{"compound": "C14H13F2N3O2S", "space_group": "P-1", "method": "r2SCAN+rVV10", "mean electron effective mass [electron masses]": 3.20}